At the PBEsol level, Hf4MgN5 in #71 shows a unit cell volume of 224.3 Å³ and a number of atoms in the cell of 20.
According to PET-OMat-S (machine-learned potential), MgNa2H4 in #139 has a cell volume V of 175.4 Å³ and a number of formula units Z of 2.
According to r²SCAN+U, MoNbMn2O6 in #146 has a unit cell volume (hexagonal axes, Z = 3) of 354.6 Å³.
According to LDA, rock-salt RbI in Fm-3m has a conventional cell volume of 358.1 Å³, a number of formula units Z of 4 and a volume per atom of 44.76 Å³.
According to SevenNet-l3i5 (machine-learned potential), MnRe3Ni8In4 in Pm-3m has a volume of the unit cell (Z = 1) of 226.2 Å³.
According to HSE06, Pb2Pd6Sc in #189 has a cell volume (9 atoms) of 158.5 Å³.
According to r²SCAN+rVV10, VTa2Se6 in #12 has a conventional cell volume of 412.4 Å³ and a number of formula units Z of 2.
According to revPBE, tetragonal bismuth oxychloride (remark: it relaxed far from the starting structure) has a cell volume of 156.2 Å³ and a number of atoms in the cell of 6.
At the r2SCAN level, SnSiO4 in Pc shows a volume of the conventional unit cell of 188.1 Å³ and a number of atoms in the cell of 12.
According to r²SCAN+rVV10, LuOBr in R-3m has a cell volume (hexagonal axes, Z = 6) of 353.5 Å³ and a volume per atom of 19.64 Å³.
According to PBEsol, Sc3Pd2Ni in P-3m1 has a volume of the conventional unit cell of 201.0 Å³ and a number of formula units Z of 2.
According to SevenNet-0 (machine-learned potential), AlGaO3 in #8 has a volume of the conventional unit cell (Z = 4) of 205.6 Å³.
At the revTPSS level, LiAg2Cl3 in Cmcm shows a conventional cell volume (Z = 4) of 477.6 Å³.
According to PBE+U, lead cobalt tungstate in #12 has a unit cell volume of 265.2 Å³ and a number of formula units Z of 2.
According to r2SCAN, SnPd2Mg8 in #44 has a unit cell volume of 441.8 Å³ and a number of atoms in the cell of 22.
According to optPBE-vdW, RuY6O12 in #148 has a unit-cell volume (hexagonal axes, Z = 3) of 782.0 Å³ and a volume per atom of 13.72 Å³.
According to PET-OMAD-S (machine-learned potential), alpha-cristobalite SiO2 in P41212 has a unit cell volume (12 atoms) of 178.2 Å³.
At the PET-OMat-S (machine-learned potential) level, Zn3Hg4Se2Te5 in #160 shows a cell volume V (hexagonal axes) of 1343 Å³ and a number of formula units Z of 3.
At the TM level, sodium hexafluorotantalate in #225 shows a cell volume of 577.3 Å³ and a number of formula units Z of 4.
According to r2SCAN, Ga4ZnPd3Sr2 in #115 has a volume of the unit cell of 200.4 Å³ and a number of atoms in the cell of 10.
According to SevenNet-l3i5 (machine-learned potential), hexagonal niobium diboride has a unit cell volume of 28.15 Å³ and a number of atoms in the cell of 3.
According to r²SCAN+U, LiTl2PuBr6 in P21/c has a volume of the unit cell (20 atoms) of 649.4 Å³.
According to PBEsol, Sn2Ag3Co3 in #25 has a unit-cell volume of 123.0 Å³ and a number of formula units Z of 1.
At the BLYP level, yttrium diselenide in #136 shows a unit cell volume (Z = 2) of 198.0 Å³.
At the MACE-MPA-0 (machine-learned potential) level, Ti5NbIr6 in Immm shows a cell volume of 363.2 Å³, a number of formula units Z of 2 and a volume per atom of 15.13 Å³.
According to r2SCAN, In2Pt4Ba3 in #12 has a volume of the conventional unit cell (18 atoms) of 480.8 Å³ and a volume per atom of 26.71 Å³.
At the r2SCAN level, L21 AlTaCo2 shows a volume of the unit cell (Z = 4) of 207.7 Å³.
At the r²SCAN+U+rVV10 level, Fe2KF6 in #163 shows a volume of the conventional unit cell of 277.0 Å³ and a number of atoms in the cell of 18.
According to MACE-MPA-0 (machine-learned potential), TiZrN2 in #164 has a unit cell volume (4 atoms) of 44.81 Å³.
According to r2SCAN, AuLiRbBr4 in #47 has a unit-cell volume of 222.0 Å³ and a number of formula units Z of 1.
According to r²SCAN+rVV10, ZnNdFrSe3 in #63 has a unit cell volume (Z = 4) of 765.6 Å³.
At the LDA level, Ti2CSb in #194 shows a volume of the conventional unit cell (Z = 2) of 114.2 Å³.